Calculated properties

amorphous As50Sn15Sb5Te30 was studied in r2SCAN+rVV10 (remark: a learned potential made the glass), where its constant-volume specific heat (harmonic approximation, 100 K) equals 0.192 kJ/(kg K), its constant-volume specific heat (harmonic approximation, 150 K) equals 0.220 kJ/(kg K), its constant-volume specific heat (harmonic approximation, 200 K) equals 0.232 kJ/(kg K), its constant-volume specific heat (harmonic approximation, 250 K) equals 0.238 kJ/(kg K), its constant-volume specific heat (harmonic approximation, 300 K) equals 0.242 kJ/(kg K) and its constant-volume specific heat (harmonic approximation, 400 K) equals 0.245 kJ/(kg K).
Within r2SCAN+rVV10, amorphous Hf19.1Nb12.2O68.7 (remark: a learned potential made the glass) is found to have a constant-volume specific heat (harmonic approximation, 500 K) of 0.391 kJ/(kg K) and a constant-volume specific heat (harmonic approximation, 600 K) of 0.405 kJ/(kg K).
Within r2SCAN+rVV10, amorphous C45N26Si21H8 at 2.887 g/cm³ (remark: a learned potential made the glass; the alloy has partly unmixed) is found to have a constant-volume specific heat (harmonic approximation, 500 K) of 1.10 kJ/(kg K) and a constant-volume specific heat (harmonic approximation, 600 K) of 1.22 kJ/(kg K).
amorphous germanium-antimony-tellurium-selenium (25 at.% Ge, 17 at.% Sb, 14 at.% Te and 44 at.% Se) was studied in r2SCAN+rVV10 (remark: a learned potential made the glass), where its constant-volume specific heat (harmonic approximation, 500 K) equals 0.269 kJ/(kg K) and its constant-volume specific heat (harmonic approximation, 600 K) equals 0.270 kJ/(kg K).
amorphous Hf15.7Si13.3La5.1O65.8 was studied in r2SCAN+rVV10 (remark: a learned potential made the glass), where its constant-volume specific heat (harmonic approximation, 500 K) equals 0.431 kJ/(kg K) and its constant-volume specific heat (harmonic approximation, 600 K) equals 0.450 kJ/(kg K).
Within r2SCAN, amorphous molybdenum-tantalum-silicon (68 at.% Mo, 26 at.% Ta and 6 at.% Si) (remark: a learned potential made the glass; some cells are partly ordered) is found to have a constant-volume specific heat (harmonic approximation, 500 K) of 0.214 kJ/(kg K) and a constant-volume specific heat (harmonic approximation, 600 K) of 0.215 kJ/(kg K).
Within r2SCAN, amorphous Fe38Co27B24Sc11 (remark: a learned potential made the glass) is found to have a constant-volume specific heat (harmonic approximation, 100 K) of 0.239 kJ/(kg K), a constant-volume specific heat (harmonic approximation, 150 K) of 0.342 kJ/(kg K), a constant-volume specific heat (harmonic approximation, 200 K) of 0.406 kJ/(kg K), a constant-volume specific heat (harmonic approximation, 250 K) of 0.447 kJ/(kg K), a constant-volume specific heat (harmonic approximation, 300 K) of 0.474 kJ/(kg K) and a constant-volume specific heat (harmonic approximation, 400 K) of 0.507 kJ/(kg K).
amorphous Al31.4Ti5Ta1.9O61.8 was studied in r2SCAN+rVV10 (remark: a learned potential made the glass), where its constant-volume specific heat (harmonic approximation, 500 K) equals 0.865 kJ/(kg K) and its constant-volume specific heat (harmonic approximation, 600 K) equals 0.909 kJ/(kg K).
Within r2SCAN+rVV10, amorphous ITZO (Zn:Sn:In = 55:30:15) (remark: a learned potential made the glass) is found to have a constant-volume specific heat (harmonic approximation, 500 K) of 0.486 kJ/(kg K) and a constant-volume specific heat (harmonic approximation, 600 K) of 0.500 kJ/(kg K).
Within r2SCAN+rVV10, amorphous Si30.9Ca7.3Mg4.7O23.4N33.7 (remark: a learned potential made the glass) is found to have a constant-volume specific heat (harmonic approximation, 100 K) of 0.227 kJ/(kg K), a constant-volume specific heat (harmonic approximation, 150 K) of 0.382 kJ/(kg K), a constant-volume specific heat (harmonic approximation, 200 K) of 0.515 kJ/(kg K), a constant-volume specific heat (harmonic approximation, 250 K) of 0.627 kJ/(kg K), a constant-volume specific heat (harmonic approximation, 300 K) of 0.719 kJ/(kg K) and a constant-volume specific heat (harmonic approximation, 400 K) of 0.855 kJ/(kg K).
Within r2SCAN, amorphous iron-nickel-zirconium (60 at.% Fe, 21 at.% Ni and 19 at.% Zr) (remark: a learned potential made the glass) is found to have a constant-volume specific heat (harmonic approximation, 500 K) of 0.385 kJ/(kg K) and a constant-volume specific heat (harmonic approximation, 600 K) of 0.388 kJ/(kg K).
amorphous Al38Nb11Te51 oxide was studied in r2SCAN+rVV10 (remark: a learned potential made the glass), where its constant-volume specific heat (harmonic approximation, 100 K) equals 0.191 kJ/(kg K), its constant-volume specific heat (harmonic approximation, 150 K) equals 0.281 kJ/(kg K), its constant-volume specific heat (harmonic approximation, 200 K) equals 0.353 kJ/(kg K), its constant-volume specific heat (harmonic approximation, 250 K) equals 0.409 kJ/(kg K), its constant-volume specific heat (harmonic approximation, 300 K) equals 0.452 kJ/(kg K) and its constant-volume specific heat (harmonic approximation, 400 K) equals 0.508 kJ/(kg K).
amorphous Si65Al18B17 oxynitride with 64% N was studied in r2SCAN+rVV10 (remark: a learned potential made the glass), where its constant-volume specific heat (harmonic approximation, 500 K) equals 1.00 kJ/(kg K) and its constant-volume specific heat (harmonic approximation, 600 K) equals 1.08 kJ/(kg K).
amorphous nickel-phosphorus (84 at.% Ni and 16 at.% P) was studied in r2SCAN (remark: a learned potential made the glass), where its constant-volume specific heat (harmonic approximation, 100 K) equals 0.242 kJ/(kg K), its constant-volume specific heat (harmonic approximation, 150 K) equals 0.328 kJ/(kg K), its constant-volume specific heat (harmonic approximation, 200 K) equals 0.375 kJ/(kg K), its constant-volume specific heat (harmonic approximation, 250 K) equals 0.401 kJ/(kg K), its constant-volume specific heat (harmonic approximation, 300 K) equals 0.417 kJ/(kg K) and its constant-volume specific heat (harmonic approximation, 400 K) equals 0.435 kJ/(kg K).
Within r2SCAN+rVV10, amorphous silver-antimony-selenium (7 at.% Ag, 35 at.% Sb and 58 at.% Se) (remark: a learned potential made the glass) is found to have a constant-volume specific heat (harmonic approximation, 100 K) of 0.202 kJ/(kg K), a constant-volume specific heat (harmonic approximation, 150 K) of 0.230 kJ/(kg K), a constant-volume specific heat (harmonic approximation, 200 K) of 0.242 kJ/(kg K), a constant-volume specific heat (harmonic approximation, 250 K) of 0.248 kJ/(kg K), a constant-volume specific heat (harmonic approximation, 300 K) of 0.252 kJ/(kg K) and a constant-volume specific heat (harmonic approximation, 400 K) of 0.255 kJ/(kg K).
amorphous Si45Al32P23 oxide was studied in r2SCAN+rVV10 (remark: a learned potential made the glass), where its constant-volume specific heat (harmonic approximation, 100 K) equals 0.264 kJ/(kg K), its constant-volume specific heat (harmonic approximation, 150 K) equals 0.417 kJ/(kg K), its constant-volume specific heat (harmonic approximation, 200 K) equals 0.545 kJ/(kg K), its constant-volume specific heat (harmonic approximation, 250 K) equals 0.653 kJ/(kg K), its constant-volume specific heat (harmonic approximation, 300 K) equals 0.743 kJ/(kg K) and its constant-volume specific heat (harmonic approximation, 400 K) equals 0.879 kJ/(kg K).